Calculated properties

1. ilmenite-type SnMnO₃, ion: O, by: vacancy, directions: 1: a search for hops corrected in HSE06 (with a learned potential, which alone relaxed some or all structures) (remark: here with no correction for the supercell's size) V_O hopping barrier E_mig for the easiest percolating pathway at the HSE06 level 1.08 eV